Computed values

MgCu5Al2 in P4/mmm | r²SCAN | copper 3d occupation number per atom: 9.8 | copper 3d band centre (filled states only, Fermi level at zero): -3.59 eV | aluminum 3p occupation number per atom: 3.1 | aluminum 3p band centre (filled states only, Fermi level at zero): -3.67 eV
RuCoLa4 in P2_1/c | r²SCAN | shear modulus of elasticity: 16.3 GPa | Young's modulus: 43.6 GPa | lateral contraction ratio ν: 0.34 | theoretical density: 6.37 g/cm³ | bulk modulus: 44.0 GPa | universal anisotropy factor AU: 0.21
GaY3S6 in Cmc2_1, at 300 K | r²SCAN | phonon frequency below which 50% of the heat is carried for a grain size of 100 nm: 55 1/cm | phonon frequency below which 90% of the heat is carried for a grain size of 100 nm: 136 1/cm
Pd3S in Cmcm | r²SCAN | electron-phonon coupling strength: 0.20 | relative contribution of the three lowest phonon branches to λ: 28 % | Tc: 0.00 K | anisotropic superconducting transition temperature: 0.00 K | renormalized Sommerfeld coefficient γ0(1 + λep): 2.5 mJ/(K² mol of formula units) | density of states at the Fermi level for both spins: 0.22 per eV per atom
RhNi2Al3 in P-3m1 | r²SCAN | electronic density of states near the Fermi level (within about 0.2 eV): 0.540 states/eV per atom | direction-averaged Drude plasma frequency: 6.287 eV | ħω_p,ab: 6.223 eV | free-carrier plasma energy in the c direction: 6.413 eV | ρ0λ averaged over transport directions: 8.082 10⁻¹⁶ Ω m² | product of resistivity and electron mean free path in the ab plane: 8.325 10⁻¹⁶ Ω m²
ordered Cs0.5K0.5BiO2 in C2 | HSE06+BSE | binding energy of the lowest Q = 0 exciton: 0.751 eV
MgSc2GeO6 in P-3m1, +0.8% biaxial strain in the (0001) plane | GAM | lowest ω_opt(Γ) (< 0 if imaginary): 26.50 1/cm
scandium(III) carbonate in I2_13 | r²SCAN | electron effective mass mn* (density of states): 19 m0 | effective density of states in the conduction band at 300 K: 2.2e+21 cm^-3 | energy separation to the next conduction band: 0.00 eV | effective mass of a hole (m*h): 23 m0 | mh* (DOS): 26 m0 | valence-band effective DOS at 300 K: 3.2e+21 cm^-3